Calculated properties

r2SCAN run on KNbNd2O6 (C2/m, #12), evaluated at temperature T = 600 K finished: third-order force as a percentage of the second-order force for classical thermal displacements = 21, four-phonon percentage of the total scattering rate of heat-carrying phonons = 8, coherence contribution to lattice thermal conductivity in percent = 26
PBEsol run on BiO6Ra2Sc (Fm-3m, #225) finished: Debye characteristic temperature from elastic data = 411.3 K
r2SCAN run on SrIrGe3 (I4mm), (101) surface, ending in half a plane of Sr over Ge and Ir and, on the other side, ending in half a plane of Sr over Ge and Ge finished: avg. surface energy γs = 1.01 J/m2, mean direction-averaged surface stress (tensile positive) = 1.1 N/m
r2SCAN run on CuGaSeS (I212121) finished: frequency of the most intense Raman mode = 227 cm⁻¹, area % of the strongest Raman peak = 37, absolute Raman scattering efficiency of the strongest line = 5700 ×10⁻⁹ per cm per sr, total Raman scattering efficiency = 16000 ×10⁻⁹ per cm per sr, Tr(ε∞)/3 = 8.35
r²SCAN+SOC run on cubic perovskite F3HgRb, p-type conduction (remark: The undoped crystal's own electrons and holes change the coefficient by 10 μV/K or more up to 10¹⁸ per cm³ at 900 K, and the second set's often at heavier doping and lower temperature too. Those values hang on the gap, and on giving electrons and holes the same relaxation time. r2SCAN usually makes a gap too narrow. HSE06 gives these bands a gap of 2.21 eV) finished: 300 K Seebeck coefficient when doped to 1e+18 carriers per cubic centimeter = 681 uV/K, 300 K Seebeck coefficient when doped to 1e+19 carriers per cubic centimeter = 483 uV/K, 300 K Seebeck coefficient when doped to 1e+20 carriers per cubic centimeter = 284 uV/K, 300 K Seebeck coefficient when doped to 1e+21 carriers per cubic centimeter = 92 uV/K
r2SCAN run on CaGa4O7 (C2/c, #15), evaluated at temperature T = 300 K finished: frequency at 50% cumulative lattice thermal conductivity for 100 nm grains = 82 cm⁻¹, frequency at 90% cumulative lattice thermal conductivity for 100 nm grains = 222 cm⁻¹
r2SCAN run on Cr4Se8Si (F-43m, #216) (remark: without LO-TO splitting) finished: ω_max(Γ) = 362 cm⁻¹
PBEsol+DMFT run on SrCu2O3 (Cmmm), +2.4% shear strain between [001] and [010] finished: largest persistent d-electron local moment in the paramagnet = 0.796 μB, largest instantaneous d-electron local moment = 0.921 μB